Simulation summary

Ba3Si in Pnma / r2SCAN+rVV10 / average Bader volume of Ba: 39.4 Å3 / average Bader volume of Si: 52.5 Å3
Bi2NiO6 in P42/mnm / r2SCAN+U / average Bader volume of Bi: 12.8 Å3 / average Bader volume of Ni: 8.8 Å3 / average Bader volume of O: 13.2 Å3
Hg₃RbF₉ in P6/mmm / r2SCAN meta-GGA / average Bader volume of Rb: 33.5 Å3 / average Bader volume of Hg: 16.6 Å3 / average Bader volume of F: 17.1 Å3
Sr5Al2Sb6 in Pnma / r2SCAN+rVV10 / average Bader volume of Sr: 21.2 Å3 / average Bader volume of Al: 10.9 Å3 / average Bader volume of Sb: 49.0 Å3
PdZnAg₂F₆ in P2₁/c / r2SCAN meta-GGA / average Bader volume of Ag: 18.3 Å3 / average Bader volume of Zn: 8.4 Å3 / average Bader volume of Pd: 15.6 Å3 / average Bader volume of F: 12.2 Å3
HfFeRh4Zn2 in P4/mmm / r2SCAN meta-GGA / average Bader volume of Hf: 11.8 Å3 / average Bader volume of Fe: 10.5 Å3 / average Bader volume of Rh: 17.2 Å3 / average Bader volume of Zn: 11.1 Å3
CaPd6Ga4 in P-6m2 / r2SCAN meta-GGA / average Bader volume of Ca: 13.6 Å3 / average Bader volume of Pd: 18.6 Å3 / average Bader volume of Ga: 13.5 Å3
Al₂YB₂₈ in P1 / r2SCAN meta-GGA / average Bader volume of Y: 13.0 Å3 / average Bader volume of Al: 5.3 Å3 / average Bader volume of B: 8.0 Å3
NpLi₂Cs₃Br₉ in P3̄m1 / r2SCAN+U / average Bader volume of Cs: 40.7 Å3 / average Bader volume of Li: 4.1 Å3 / average Bader volume of Np: 19.3 Å3 / average Bader volume of Br: 41.7 Å3
Ni₁₂Gd₂As₇ in P6̄ / r2SCAN meta-GGA / average Bader volume of Gd: 16.1 Å3 / average Bader volume of Ni: 11.6 Å3 / average Bader volume of As: 16.5 Å3
Sc₈C₃O₃N in R3̄m / r2SCAN meta-GGA / average Bader volume of Sc: 10.0 Å3 / average Bader volume of C: 16.5 Å3 / average Bader volume of O: 13.6 Å3 / average Bader volume of N: 14.0 Å3
BeHgS₂ in I4̄2d / r2SCAN meta-GGA / average Bader volume of Hg: 22.9 Å3 / average Bader volume of Be: 2.0 Å3 / average Bader volume of S: 25.9 Å3